At the DFT-r2SCAN level, AlZnCuV (space group P4mm) shows a unit cell volume of 53.64 Å³ and a number of atoms in the cell of 4.

According to rVV10, CaTlSeCl (space group R3m) has a unit cell volume (hexagonal axes) of 358.3 Å³, a number of formula units Z of 3 and a volume per atom of 29.86 Å³.

At the r²SCAN+SOC level, Fe2GaV (space group Fm-3m) shows a unit cell volume of 181.6 Å³ and a number of formula units Z of 4.

According to DFT-PBEsol, RbCs₃F₈ (space group Immm) has a volume of the conventional unit cell of 478.1 Å³, a number of formula units Z of 2 and a volume per atom of 19.92 Å³.

According to r²SCANh, Nb₆SrO₁₆ (space group Amm2) has a volume of the unit cell (46 atoms) of 588.8 Å³.

According to r²SCAN+rVV10, rhombohedral tetraboron carbide (space group R3̄m) has a cell volume V (hexagonal axes, Z = 9) of 330.8 Å³ and a volume per atom of 7.350 Å³.

At the DFT (LDA) level, Sn₄Pt (space group Ccce) shows a conventional cell volume of 459.5 Å³ and a number of formula units Z of 4.

At the PET-OMat-S (machine-learned potential) level, PtRu₂Ir₃Si₃ (space group Amm2) shows a volume of the conventional unit cell (18 atoms) of 257.4 Å³ and a volume per atom of 14.30 Å³.

According to DFT-r2SCAN, SrNiCuP2 (space group I-4m2) has a unit cell volume of 158.0 Å³ and a number of formula units Z of 2.

At the r²SCAN+rVV10 level, Al₂W₅TiC₄ (space group P3m1) shows a volume of the unit cell (Z = 1) of 147.9 Å³.

According to PET-OMAD-S (machine-learned potential), Sn₂InAl₂PtSr₃ (space group Amm2) has a unit cell volume (18 atoms) of 452.7 Å³.

According to HISS+SOC, Ga₅CuSc₃ (space group P6̄2m) has a volume of the conventional unit cell (Z = 1) of 152.9 Å³.